First-principles data

compound  symmetry  method  unit cell volume (20 atoms) [Å³]  volume per atom [Å³]
ordered La2Ru2Al0.5Ga0.5  C2  DFT-PBEsol  424.0  21.20